When LaCo2PbSi (I4mm) is calculated with PET-OMat-S (machine-learned potential), the bulk modulus B is 79 GPa.
When C11H10ClCuN3O2 (P-1, no. 2) is calculated with r2SCAN+rVV10, the bulk modulus B is 16 GPa.
When intermetallic Ca3Zn2Ga (C2/c, no. 15) is calculated with r2SCAN meta-GGA, the bulk modulus B is 36 GPa.
When GdC2 (I4/mmm) is calculated with r2SCAN meta-GGA, the bulk modulus B is 113 GPa.
When Pb7Sb2F20 (C2/m, no. 12) is calculated with r2SCAN+rVV10, the bulk modulus B is 55 GPa.
When cubic perovskite BaMoO3 (Pm-3m) is calculated with r2SCAN meta-GGA, the bulk modulus B is 184 GPa.
When CsMgPO4 (P21/c) is calculated with r2SCAN meta-GGA, the bulk modulus B is 41 GPa.
When intermetallic SrMg4 (I4/m, no. 87) is calculated with GGA-PBEsol, the bulk modulus B is 27 GPa.
We ran PET-MAD-S 1.6 (machine-learned potential) on Be3Zn4Se3Te4 (R3m, no. 160) and found that its bulk modulus B is 56 GPa.
We ran GGA-PBEsol on potassium hexafluoroplatinate (Fm-3m, no. 225) and found that its bulk modulus B is 20 GPa.
We ran r2SCAN meta-GGA on intermetallic Sc3Zn7Al2 (R-3m, no. 166) and found that its bulk modulus B is 92 GPa.
When LuCo2Ge2 (lutetium cobalt germanide) (I4/mmm, no. 139) is calculated with r2SCAN meta-GGA, the bulk modulus B is 119 GPa.